DFT results

Cr2 O8 Pd1 Rb1 (space group P-3); DFT-r2SCAN; nearest neighbours (Cr–O) 1.60 Å; nearest neighbours (Pd–O) 2.04 Å; nearest neighbours (Rb–O) 3.03 Å